DFT results

Task: estimate the r²SCAN result for PtRhP (F-43m).
Answer: E_f -0.6 eV atom⁻¹

Task: estimate the PBEsol result for Cd4BeMgSe2Te4 (C2) (+2% strain along [010], no Poisson relaxation) (remark: doubtful).
Answer: static relative permittivity 11

Task: estimate the HSE06 result for Pd3Ir (Pm-3m).
Answer: V/N 15 A^3/atom

Q: What does r²SCAN give for Hf5Si3 (I4/mcm)?
A: The unscreened plasma energy of the conduction electrons is 2.60 eV, the smallest eigenvalue of the unscreened plasma frequency tensor is 2.20 eV, the position of the lowest plasmon resonance is 18.37 eV, the αs (opaque sample) is 47 %, the light transmittance τv of a 10 nm layer is 27 % and the width of the hyperbolic frequency range is 0.00 eV.

Q: What does r²SCAN+rVV10 give for Ba3In2P4 (C2/c)?
A: The convex hull distance ΔE_hull is 0.0 meV/atom, the cohesive energy (E_coh) is 3.93 eV atom⁻¹ and the mass density is 4.72 g/cc.

Task: estimate the r²SCAN with HSE06 band edges result for a native oxygen interstitial in Ag2W2O7 (silver ditungstate) (P-1) (assuming phase equilibrium with the bulk decomposition products).
Answer: charge-state -1 formation energy (EF at the VB maximum) 3.23 eV and charge-state -2 formation energy (EF at the VB maximum) 5.04 eV

Task: estimate the HSE06 result for CoNi4 (I4/m) (+4.5% shear strain between [110] and [001]).
Answer: magnetic moment 1.1 μB/atom

Task: estimate the HSE06+D3 result for C3S8 (P-1).
Answer: electron effective mass m* 1.90 m_0

Q: What does r²SCAN+rVV10 give for a neutral carbon-site vacancy in 1T-tantalum carbosulfide (P-3m1) (carbon-rich environment)?
A: The formation energy E_f is 2.1 eV.

Task: estimate the r²SCAN result for AlTi2Ge3 (Amm2) (remark: metallic, and in good metals electrons carry most of the heat).
Answer: Pugh's ratio B/G 1.36, compressional wave velocity 6.31 km/s, transverse wave speed cT 3.85 km/s, mean acoustic wave velocity 4.25 km/s, T_Debye 504 K and amorphous limit of the lattice thermal conductivity 1.2 W/(m·K)

Task: estimate the r²SCAN result for AuPt3La2Sb4 (P-4m2).
Answer: EFG Vzz (La) 1.59 ×10²¹ V/m², asymmetry parameter of the electric field gradient at La 0.18, magnitude of CQ(La) 7.91 MHz and highest La NQR frequency 1.69 MHz

Task: estimate the r²SCAN+rVV10 result for cubic InAs(100) covered by monoclinic Co2Al9(001).
Answer: smallest cross-interface atomic separation 2.48 angstrom and interface dipole potential step ΔV -1.23 eV

Task: estimate the r²SCAN result for Al2CuGd (Cmmm).
Answer: average QTAIM atomic volume of Gd 19.1 Å3, average QTAIM atomic volume of Cu 23.8 Å3 and average QTAIM atomic volume of Al 17.0 Å3

Q: What does r²SCAN+U give for Mo2BiF11 (Ibam)?
A: The energy offset ΔE to the next same-spin valence band is 0.00 eV.

Task: estimate the HSE06 result for TlCeC2O6 (C2/c).
Answer: largest magnitude of the magnetisation integrated over one Ce-centred atomic sphere 0.95 μ_B

Task: estimate the r²SCAN result for Sc2MgIn2 (P4/mbm) (remark: metallic, and in good metals electrons carry most of the heat).
Answer: Pugh's ratio B/G 1.80, compressional wave velocity 4.78 km/s, transverse wave speed cT 2.70 km/s, mean acoustic wave velocity 3.01 km/s, T_Debye 312 K and amorphous limit of the lattice thermal conductivity 0.69 W/(m·K)